First-principles data

Mo2RhNi8 [C2/m, monoclinic] by DFT (r2SCAN) -> cell volume (Z = 2) 255.1 Å³